Computed values

With MEAM (force field), we obtain for B19′ NiTi (+1.2% shear strain between [100] and [010]) (remark: doubtful: it relaxed to a cell whose proportions differ from the given one's by over 8%) a lowest zone-center optical phonon frequency (negative if imaginary) of 195.7 cm^-1.

Calculations on K<sub>2</sub>CdSnS<sub>4</sub> in C2, monoclinic with r2SCAN yield an average electron effective mass of 0.38 m₀.

Calculations on a chlorine–oxygen defect pair (Cl<sub>O</sub>–O<sub>i</sub>) in monoclinic zirconium(IV) oxide in P2<sub>1</sub>/c, monoclinic with HSE06 (remark: Cl_O–O_i(0) has rearranged away from the named sites) yield a metastable (0/+1) level relative to the valence band maximum of 2.48 eV, a metastable (0/+1) level's depth below the conduction band minimum of 2.73 eV, a metastable (-1/0) level relative to the valence band maximum of 1.76 eV and a metastable (-1/0) level's depth below the conduction band minimum of 3.45 eV.

Calculations on non-crystalline Si<sub>20.8</sub>Zr<sub>8</sub>Mg<sub>7.6</sub>O<sub>60.4</sub>N<sub>3.2</sub> with r2SCAN+rVV10 (remark: a learned potential made the glass) yield a mass per unit volume of 3.29 g/cm³.

Calculations on MnGaAlSe4 in I-4 with r2SCAN+rVV10 yield a F<sub>vib</sub>(50 K) of 32 meV per atom, a F<sub>vib</sub>(100 K) of 28 meV per atom, a F<sub>vib</sub>(200 K) of 8 meV per atom, a F<sub>vib</sub>(298 K) of -23 meV per atom, a F<sub>vib</sub>(600 K) of -159 meV per atom and a F<sub>vib</sub>(1000 K) of -398 meV per atom.

With r2SCAN with HSE06 band edges, we obtain for nitrogen replacing oxygen (N<sub>O</sub>) in Ba<sub>2</sub>Hf<sub>3</sub>O<sub>8</sub> in C2/m, monoclinic (site 4i at 0.09 0 0.4) a (+2/+3) level's depth below the conduction band minimum of 5.43 eV, a (0/+2) level relative to the valence band maximum of 1.42 eV, a (0/+2) level's depth below the conduction band minimum of 4.29 eV, a (-1/0) level relative to the valence band maximum of 2.04 eV and a (-1/0) level's depth below the conduction band minimum of 3.66 eV.

Calculations on KCaBe<sub>2</sub>(BO<sub>3</sub>)<sub>2</sub>F in P-31c, trigonal with r2SCAN shifted to the HSE06 gap yield a threshold energy for direct absorption of 1 per micrometer of 7.50 eV, a calculated excess of the optical onset over the energy gap of 0.36 eV, a threshold energy for direct absorption of 10 per micrometer of 8.39 eV, a direct absorption coefficient at 589 nm of 0.00 per μm and an ideal solar cell efficiency for a 0.5 μm thick absorber with direct absorption only of 0.0 %.

Calculations on SrCa<sub>3</sub>Cr<sub>4</sub>O<sub>8</sub> in P4/mmm, tetragonal with r2SCAN+U yield a formation energy from the elements of -2.57 eV atom⁻¹.

Calculations on Mn<sub>3</sub>Ni<sub>12</sub>Ge in P4/mmm, tetragonal with r2SCAN yield a net magnetization of 1.09 μB per atom.

With HSE06 with spin–orbit coupling, we obtain for electrons in PbSnTe2 in P4/mmm a (S²σ/τ)_max at room temperature subject to abs(S) ≥ 100 μV/K of 6.2 ×10¹⁰ W/(m K² s).

Calculations on rock salt titanium(IV) carbide with rev-vdW-DF2 yield an average DOS within approximately ±0.4 eV of the Fermi level of 0.162 states/eV per atom.

With r2SCAN, we obtain for SrMg<sub>2</sub>MoN<sub>4</sub> in Pmn2<sub>1</sub>, orthorhombic (remark: signs depend on the cell's orientation) a piezo constant e15 of 0.08 C/m², a piezo constant e24 of 0.57 C/m², a piezo constant e31 of 0.39 C/m², a piezo constant e32 of 0.19 C/m² and a piezo constant e33 of -0.76 C/m².

With r2SCAN+rVV10, we obtain for GeSi<sub>2</sub>As<sub>3</sub> in C2/m, monoclinic a n(As 4p) per atom summed over filled states of 3.4 and an occupied As 4p band center relative to the valence band maximum of -3.28 eV.

With r2SCAN, we obtain for ScMnGe in P4/nmm, tetragonal (remark: metallic, and in good metals electrons carry most of the heat) a Pugh's ductility index (B/G) of 1.41, a longitudinal elastic wave velocity (v<sub>l</sub>) of 5.61 km s⁻¹, a shear wave velocity of 3.39 km s⁻¹, an average sound velocity of 3.74 km s⁻¹, a θ<sub>Debye</sub> of 430 K and an amorphous limit of the lattice thermal conductivity of 1.0 W/(m·K).

Calculations on Y4AsP2S in P2/m with r2SCAN (remark: metallic, and in good metals electrons carry most of the heat) yield an electronic thermal conductivity from the Wiedemann–Franz law at room temperature of 45 W/(m·K), a Pugh's ductility index (B/G) of 1.43, a longitudinal elastic wave velocity (v<sub>l</sub>) of 6.06 km s⁻¹, a shear wave velocity of 3.65 km s⁻¹, an average sound velocity of 4.03 km s⁻¹, a θ<sub>Debye</sub> of 423 K and an amorphous limit of the lattice thermal conductivity of 0.92 W/(m·K).

Calculations on Mg<sub>3</sub>V<sub>2</sub>O<sub>5</sub> in R-3m, rhombohedral with r2SCAN+U yield a site magnetic moment (max.) of 2.18 Bohr magnetons, a μ<sub>0M</sub> of 0.00 T and a lowest energy among non-FM spin configurations, referenced to FM of -266 meV per magnetic atom.